NaPrTiO<sub>4</sub> (space group P4/nmm, no. 129), p-type transport by r2SCAN + SOC → thermopower at 600 K for a doping level of 1e+18 cm⁻³ 837 uV/K, thermopower at 600 K for a doping level of 1e+19 cm⁻³ 638 uV/K, thermopower at 600 K for a doping level of 1e+20 cm⁻³ 440 uV/K, thermopower at 600 K for a doping level of 1e+21 cm⁻³ 244 uV/K
1L-MoSe<sub>2</sub>/a-SmO<sub>1.09</sub>N<sub>0.27</sub> interface by dielectric-dependent PBE0 (remark: a learned potential made the glass; this method failed its lab check; 4f levels left out) → calculated electronic band gap of the insulating layer 3.402 eV